Calculated properties

trigonal ordered Ge0.75Si0.25 in #156 | DFT-PBEsol | unit cell volume (8 atoms) 177.2 Å³ | volume per atom 22.15 Å³
trigonal BeNOSc in #156 | DFT-r2SCAN | volume of the unit cell 38.44 Å³ | number of atoms in the cell 4
MoSi2-type PdZr2 | DFT-r2SCAN | volume of the unit cell (Z = 2) 120.1 Å³
orthorhombic Ba2S4Si in #40 | DFT-r2SCAN | unit cell volume (28 atoms) 800.0 Å³ | volume per atom 28.57 Å³
rhombohedral calcium lanthanum niobium oxide Ca2LaNbO6 in #146 | DFT (LDA) | cell volume (hexagonal axes) 411.9 Å³ | number of atoms in the cell 30
tetragonal MgTaNi2 intermetallic in #123 | TPSS | unit cell volume 59.26 Å³ | number of formula units Z 1
rhombohedral scandium cobalt beryllium silicide Sc2Co4BeSi in #166 | DFT-PBE | cell volume (hexagonal axes, 24 atoms) 293.0 Å³ | volume per atom 12.21 Å³
tetragonal F4O2Rb2Te in #87 | DFT-r2SCAN | cell volume (Z = 2) 344.3 Å³ | volume per atom 19.13 Å³
orthorhombic manganese tungsten boride Mn3WB8 in #69 | MACE-MPA-0 (machine-learned potential) | unit cell volume 369.0 Å³ | number of atoms in the cell 48
monoclinic SSn2Te3 in #8 | r2SCAN+D3(BJ) | volume of the unit cell 441.8 Å³ | number of formula units Z 2 | volume per atom 36.82 Å³
Y2AgC in R-3m | AM05 | cell volume V (hexagonal axes, Z = 3) 245.1 Å³
SrBi2O4 in C2/m | r2SCAN+D3(BJ) | unit cell volume (Z = 4) 500.4 Å³
monoclinic Ag11CuSn4 intermetallic in #6 | SevenNet-0 (machine-learned potential) | unit cell volume (Z = 1) 305.7 Å³
monoclinic Li2ZrO3 in C2/c | PBE+D3 | conventional cell volume 238.3 Å³ | number of formula units Z 4
monoclinic Ni5AgCu4Al2 intermetallic in #8 | DFT-r2SCAN | unit cell volume (Z = 2) 281.1 Å³
trigonal Cd2SeTe in #156 | MACE-MPA-0 (machine-learned potential) | unit-cell volume 134.0 Å³ | number of formula units Z 1
tetragonal CaLa2Sn intermetallic in #123 | DFT-r2SCAN | unit cell volume 128.5 Å³ | number of formula units Z 1
L21 Cu2InY | DFT-r2SCAN | cell volume (16 atoms) 287.0 Å³ | volume per atom 17.94 Å³
trigonal La2Pd6Al intermetallic in #164 | DFT-PBEsol | unit-cell volume 166.1 Å³ | number of formula units Z 1
monoclinic palladium zirconium selenide PdZr2Se6 in #12 | r2SCAN+rVV10 | conventional cell volume 427.7 Å³ | number of formula units Z 2
tetragonal magnesium zinc oxide MgZnO2 in #141 | MACE-MPA-0 (machine-learned potential) | volume of the unit cell 158.5 Å³ | number of formula units Z 4
tetragonal zirconium niobium oxide ZrNbO4 in #123 | MACE-MPA-0 (machine-learned potential) | unit-cell volume 65.94 Å³ | number of atoms in the cell 6
tetragonal Co2PdPt3 intermetallic in #123 | DFT-r2SCAN | unit cell volume 83.52 Å³ | number of formula units Z 1
trigonal barium strontium niobium oxide Ba3SrNb2O9 in #164 | SevenNet-0 (machine-learned potential) | volume of the unit cell (15 atoms) 246.3 Å³ | volume per atom 16.42 Å³
orthorhombic NbMo intermetallic in #65 | DFT-PBE | volume of the unit cell (Z = 2) 67.29 Å³
hexagonal SrAu2Al3 intermetallic in #191 | DFT-HSE06 | volume of the conventional unit cell (Z = 1) 120.1 Å³
Ti5Pt3 in P4/mmm | vdW-DF2 | unit cell volume (Z = 1) 137.0 Å³ | volume per atom 17.13 Å³
monoclinic Ag2In2SSe4Zn in #8 | PET-OMat-S (machine-learned potential) | unit cell volume (20 atoms) 540.5 Å³
monoclinic zinc ruthenium oxide ZnRuO4 in #13 | r2SCAN+U | volume of the conventional unit cell 127.6 Å³ | number of atoms in the cell 12
B1 HfN | DFT-PBEsol | cell volume 90.90 Å³ | number of formula units Z 4
tetragonal copper thallium aluminum selenide Cu2TlAlSe4 in #121 | PBE0 | cell volume V (Z = 2) 378.0 Å³
FeSi-type RuSi in P213 | MACE-MPA-0 (machine-learned potential) | volume of the unit cell 105.3 Å³ | number of formula units Z 4